{"formula": "K4GeBr6", "sg": "P4/mnc", "xc": "r²SCAN+rVV10", "V/N [Å³/atom]": 31.6}
{"formula": "orthorhombic LiBaCeSe3", "sg": "Cmcm", "xc": "r²SCAN+rVV10", "calculated electronic band gap [eV]": 0.57}
{"formula": "Ta6GaPt", "sg": "Pm-3", "xc": "DFT (PBEsol)", "V/N [Å³/atom]": 16.9}
{"formula": "tetragonal ScZnIn2", "sg": "P4/mmm", "xc": "r2SCAN meta-GGA", "intrinsic resistivity at 300 K [μΩ cm]": 10.2}
{"formula": "tetragonal LiCdPS4", "sg": "I-4", "case": "same cell size and shape as LiCdPSe4", "xc": "r2SCAN meta-GGA", "static dielectric constant κ": 8.6}
{"formula": "tetragonal Hf2TiNi4Sb4", "sg": "I-42m", "case": "holes", "xc": "r²SCAN with spin–orbit coupling", "remark": "The undoped crystal's own electrons and holes change the coefficient by 10 μV/K or more up to 10¹⁸ per cm³ at 600 K and up to 10¹⁹ at 900 K, and the second set's often at heavier doping and lower temperature too. Those values hang on the gap, and on giving electrons and holes the same relaxation time. HSE06 gives these bands a gap of 0.73 eV", "maximum power factor divided by relaxation time at 300 K with a Seebeck coefficient magnitude of at least 100 μV/K [×10¹⁰ W/(m K² s)]": 10}
{"formula": "ZnTa3B8", "sg": "P6/mmm", "xc": "DFT (PBEsol)", "remark": "without LO-TO splitting", "highest phonon wavenumber at q = 0 (without LO–TO splitting) [cm-1]": 854}
{"formula": "Au(111) [Fm-3m]/CuAlO2(10-10) [P63/mmc] junction, fit 3", "xc": "r²SCAN+rVV10", "shortest interatomic distance across the interface [Å]": 2.56, "interfacial dipole energy [eV]": 0.858}